Calculated properties

When AlLa$_{5}$Si$_{2}$O$_{13}$ [P2$_{1}$/m] is calculated with r2SCAN meta-GGA, the unit cell volume (42 atoms) is 596.0 Å³ and the volume per atom is 14.19 Å³.
We ran DFT (PBEsol) on CrSrBaO$_{4}$ [P2$_{1}$/m] and found that its unit cell volume (Z = 2) is 230.6 Å³.
We ran PET-MAD-S 1.6+D3(BJ) (machine-learned potential) on C$_{14}$H$_{24}$Sn$_{2}$ [C2/m] and found that its unit cell volume (80 atoms) is 860.0 Å³.
When Ga$_{26}$MgN$_{27}$ [F$\bar{4}$3m] is calculated with r2SCAN meta-GGA, the unit cell volume (Z = 4) is 2467 Å³ and the volume per atom is 11.42 Å³.